Computed values

crystal	space group	theory	r2SCAN gap with the coupling [eV]
monoclinic osmium trioxide difluoride	P2_1/c, monoclinic	r2SCAN + spin-orbit coupling	2.69